r2SCAN+U shifted to the HSE06 gap predicts that monoclinic Ba₂GdMoO₆ (space group C2/m) has a n(589 nm) at 4° from the b axis of 2.30, a principal refractive index at 589 nm (axis inclined 24° to c) of 2.30 and a RI at 589 nm (vibration direction 20° from a) of 2.35.

HSE06 hybrid DFT gives a neutral As-on-Ga antisite defect (site 5 of 5) in trigonal Ga₅Al₃N₆As₂ (space group P3m1) (supercell of 48 atoms) a DOS within ~0.4 eV of E_F of 0.057 states/eV per atom.

r2SCAN+D4 predicts that 2H-tungsten ditelluride has a theoretical lowest direct bandgap of 1.06 eV.

r2SCAN+U predicts that Cu3B7O13Br (space group F-43c) has a mean atoms-in-molecules (AIM) charge on Cu of 1.30 e, a mean atoms-in-molecules (AIM) charge on B of 2.43 e, a mean atoms-in-molecules (AIM) charge on O of -1.56 e and a mean atoms-in-molecules (AIM) charge on Br of -0.67 e.

r2SCAN meta-GGA predicts that hexagonal Hf₃Sn (space group P6₃/mmc) has a volume-normalized absorption cross section of a small nanosphere in water (400–700 nm) of 15 μm²/μm³ and a volume-normalized absorption cross section of a small nanosphere in water (700–1350 nm) of 4.6 μm²/μm³.

r2SCAN+rVV10 with HSE06 band edges gives Ni (111) bonded to zircon-type HfSiO₄ (101) a Schottky barrier Φ_n of 3.73 eV.

r2SCAN+rVV10 gives Zr2BBr2 (space group R-3m) a V/N of 21.1 Å3/atom.

r2SCAN meta-GGA predicts that cubic GaP₂ (space group Pa3̄) has a mass density of 4.076 g cm⁻³, a mean distance to the closest neighbouring atom of 2.239 angstrom, a cell length a of 5.987 angstrom and a mean bond length between the Ga site and its 6 nearest neighbours of 2.538 angstrom.

r2SCAN+rVV10 predicts that antimony-121 Mössbauer spectra of monoclinic Tl₂FeSbF₆ (space group P2₁/m) has an antimony isomer shift referenced to InSb of -8.33 mm/s, an eQV_zz(Sb) of 30.35 mm/s, an EFG V_zz (Sb) of -69.2 ×10²¹ V/m² and an EFG asymmetry parameter η at the Sb site of 0.04.

r2SCAN meta-GGA predicts that rhombohedral silver hexafluorotantalate (space group R3̄) has a density-of-states mass of conduction electrons of 7.5 mₑ, a N_C (300 K) of 5.2e+20 cm⁻³, a ΔE to next CB of 0.11 eV, a hole effective mass m_p* of 6.9 mₑ, a m*_DOS,h of 21 mₑ and a VB effective density of states at room temperature of 2.4e+21 cm⁻³.

r2SCAN meta-GGA predicts that orthorhombic Hf₂B₃ (space group Cmcm) has a compression modulus of 231 GPa.

r2SCAN meta-GGA predicts that the orthorhombic Mn₄FeCo₃(112) surface (space group Immm) has a surface formation energy of 2.51 J m-2.

r2SCAN+U predicts that monoclinic vanadium dioxyfluoride (space group C2/m) has a high-frequency relative permittivity of 4.25, a lowest optical phonon frequency of 9 cm⁻¹, a highest phonon frequency at Γ with the non-analytical term correction of 1104 cm⁻¹, a maximum principal refractive index n_max of 2.54 and a maximum principal value of the vanadium Born effective charge tensor of 9.09 e.

r2SCAN, harmonic gives cubic LuZn₁₁ (space group Pm3̄m) a r2SCAN wavenumber of the lowest Γ-point optical phonon (negative when imaginary) of 37 cm⁻¹, a highest optical phonon frequency at the Gamma point calculated with r2SCAN without LO/TO splitting of 236 cm⁻¹, a lowest r2SCAN vibrational frequency among modes that double the unit cell (negative for an imaginary mode) of 26 cm⁻¹, a largest imaginary phonon frequency (r2SCAN, given as negative, 0 if none) of 0 cm⁻¹, a max. phonon freq. (r2SCAN) of 236 cm⁻¹ and a mean phonon wavenumber at the r²SCAN level of 138 cm⁻¹.

r2SCAN meta-GGA predicts that trigonal LaMgPd₂Si₂ (space group P3̄m1) has an EFG V_zz (La) of -2.21 ×10²¹ V/m², an EFG asymmetry parameter η at the La site of 0.00, a La quadrupolar coupling magnitude of 11.0 MHz, a highest La NQR frequency of 2.36 MHz, an EFG V_zz (Mg) of 0.81 ×10²¹ V/m² and an EFG asymmetry parameter η at the Mg site of 0.00.

r2SCAN+DMFT at 600 K with a fixed double counting, paramagnetic gives Co3NiAlSi3 (space group P1) (double counting: fixed, bands: r2scan, kelvin: 600) a DMFT spectral gap in the paramagnetic state of 0.0 eV, a DMFT mass renormalization of 1.29, a Sommerfeld constant per formula unit calculated within DMFT of 4.5 mJ/(mol K²), a maximum persistent local moment μ_loc (one Cartesian component, paramagnetic DMFT) of 0.09 μ_B and a largest instantaneous local magnetic moment along one axis from DMFT of 1.29 μ_B.